Computed values

r2SCAN meta-GGA gives AlFeSc (space group Imma, no. 74) an E_form of -0.4 eV atom⁻¹.

r2SCAN+rVV10 predicts that K2YbMgAs2 (space group P-4m2) has a modulus of the magnesium nuclear quadrupole coupling e²Qq/h of 4.69 MHz, a highest pure quadrupole resonance frequency of magnesium of 1.41 MHz, an electric field gradient (EFG) V_zz at arsenic nuclei of -11.7 ×10²¹ V/m², a η_Q(As) of 0.66, a modulus of the arsenic nuclear quadrupole coupling e²Qq/h of 87.9 MHz and a highest pure quadrupole resonance frequency of arsenic of 47.0 MHz.

r2SCAN meta-GGA gives AuZr2HfN (space group P4/mmm, no. 123) an interband contribution to ε_2 at 3 eV of 15 and an interband contribution to ε_2 at 5 eV of 6.1.

r2SCAN meta-GGA predicts that ZnNi2Ce2 (space group Immm, no. 71) has a magnetic moment per atom of 0.0 Bohr magnetons per atom.

r2SCAN meta-GGA gives CaP2N4 (space group Cc, no. 9) an average volume per atom of 12 Å³/atom.

r2SCAN meta-GGA gives the (001) surface of Ni7Si8 (space group P2/m) (ending in Si over Ni, Ni, Si, Si and Ni) a workfunction of 4.6 eV.

r2SCAN meta-GGA gives Np2U3CeS6 (space group C2/m, no. 12) an average volume per atom of 22 Å³/atom.

r2SCAN+rVV10 predicts that F-43m GaP(110) on I-42d ZnGeP2(110) has a work of separation per unit interface area of 2.06 J/m², a smallest atom-to-atom distance between the two slabs of 2.32 Å and a potential energy step across the interfacial dipole layer of -0.07 eV.